Calculated properties

Within MACE-MPA-0 (machine-learned potential), PdNi3GeSi3 [Pm, no. 6] is found to have a unit cell volume (8 atoms) of 105.3 Å³. Co25Al4 [I-43m] was studied in r2SCAN meta-GGA, where its volume of the unit cell equals 647.9 Å³ and its number of formula units Z equals 2. Mg2SnGeN4 [Pc, no. 7] was studied in r2SCAN meta-GGA, where its unit cell volume equals 204.8 Å³, its number of atoms in the cell equals 16 and its volume per atom equals 12.80 Å³. Within DFT (PBEsol), VCoSi [F-43m, no. 216] is found to have a volume of the conventional unit cell (12 atoms) of 154.1 Å³ and a volume per atom of 12.84 Å³. Y3Sc2In3N8 [Cm] was studied in r2SCAN+rVV10, where its volume of the unit cell equals 417.6 Å³ and its number of formula units Z equals 2. Within DFT (PBE), Rb2NaBiCl6 [P4/mmm] is found to have a unit cell volume (Z = 1) of 340.4 Å³. A15 Ta3Ge [Pm-3n] was studied in DFT (PBE), where its unit-cell volume (8 atoms) equals 138.7 Å³. Within r2SCAN+U, orthorhombic SnWO4 is found to have a cell volume (Z = 4) of 330.2 Å³. Within r2SCAN meta-GGA, Cd7MgSe8 [P3m1] is found to have a cell volume (16 atoms) of 457.5 Å³ and a volume per atom of 28.59 Å³. Within DFT (PBEsol), MoSbF6 [P-3, no. 147] (remark: not the ground state) is found to have a volume of the unit cell of 390.9 Å³, a number of atoms in the cell of 24 and a volume per atom of 16.29 Å³. Within r2SCAN meta-GGA, Cd3ZnSTeSe2 [Amm2, no. 38] is found to have a cell volume V (16 atoms) of 443.0 Å³. Pt6S5Br2 [Imm2, no. 44] was studied in HSE06+D3, where its unit cell volume (Z = 2) equals 509.6 Å³. Within PET-OMat-S (machine-learned potential), BeCd2O3 [Imm2, no. 44] is found to have a volume of the unit cell (Z = 2) of 154.6 Å³ and a volume per atom of 12.88 Å³. Within DFT (PBEsol), Hf3TiO8 [Cmmm, no. 65] is found to have a conventional cell volume of 245.0 Å³, a number of formula units Z of 2 and a volume per atom of 10.21 Å³. Within r2SCAN meta-GGA, BiRhTe [P2_13, no. 198] is found to have a cell volume V (12 atoms) of 283.3 Å³. Within r2SCAN+rVV10, NaAgIn4Pb [P4/nmm, no. 129] is found to have a conventional cell volume of 351.5 Å³ and a number of atoms in the cell of 14. Within r2SCAN+rVV10, NaCd2InS4 [R32] is found to have a unit-cell volume (hexagonal axes) of 2854 Å³ and a number of atoms in the cell of 72. Zr5Ru3 [P4/mmm, no. 123] was studied in r2SCAN meta-GGA, where its unit cell volume equals 148.8 Å³ and its number of atoms in the cell equals 8. Within r2SCAN meta-GGA, Ca6MoWO12 [R-3] is found to have a volume of the conventional unit cell (hexagonal axes) of 837.4 Å³, a number of formula units Z of 3 and a volume per atom of 13.96 Å³. Within r2SCAN meta-GGA, Sc2MoO5 [P42/m] is found to have a unit cell volume of 370.2 Å³ and a number of formula units Z of 4. Within DFT-LDA, FeNi3AgAl3 [P4mm, no. 99] is found to have a volume of the conventional unit cell of 93.71 Å³ and a number of atoms in the cell of 8. Within r2SCAN meta-GGA, SrRhO3 [Imma, no. 74] is found to have a unit-cell volume of 242.6 Å³ and a number of formula units Z of 4. InB3Al2N6 [P3m1, no. 156] was studied in SevenNet-0 (machine-learned potential), where its volume of the conventional unit cell equals 107.6 Å³ and its number of atoms in the cell equals 12. Within r2SCAN meta-GGA, Cu3Se2Cl2 [I2_13, no. 199] is found to have a cell volume (28 atoms) of 618.5 Å³. Within HSE06 hybrid DFT, LuNbO4 [Cmc2_1, no. 36] is found to have a unit cell volume (24 atoms) of 312.7 Å³. NaGeAs [P6_3mc, no. 186] was studied in r2SCAN+rVV10, where its volume of the unit cell equals 138.4 Å³ and its number of formula units Z equals 2. Within r2SCAN meta-GGA, BaCu9Si4 [I4/mcm, no. 140] is found to have a volume of the unit cell of 774.5 Å³ and a number of atoms in the cell of 56. Within PET-OMat-S (machine-learned potential), Cs2LaYZn2Te6 [C2/m, no. 12] is found to have a volume of the unit cell (24 atoms) of 940.1 Å³. Within r2SCAN meta-GGA, Cd4SnSe2Te3 [Imm2, no. 44] is found to have a unit cell volume (Z = 2) of 535.4 Å³. Within r2SCAN meta-GGA, MgZn [Pmma] is found to have a conventional cell volume of 69.16 Å³ and a number of atoms in the cell of 4. Ba2Pt4AuIn3 [P-4m2] was studied in r2SCAN meta-GGA, where its cell volume V (10 atoms) equals 240.8 Å³. AgTlSe [Pnma] was studied in DFT (PBEsol), where its unit cell volume equals 280.8 Å³, its number of atoms in the cell equals 12 and its volume per atom equals 23.40 Å³.